DFT results

trigonal Mo4S3SeTe4 (space group P3m1, #156) (+1.5% equibiaxial strain in (0001)) was studied in rev-vdW-DF2, where its lattice constant a equals 3.409 Å, its lattice parameter c equals 26.38 Å, its theoretical density equals 6.689 g/cm³, its average nearest-neighbour interatomic distance equals 2.599 Å, its distance from molybdenum to the closest atom in its first coordination shell equals 2.463 Å and its maximum first-shell bond length around molybdenum equals 2.714 Å.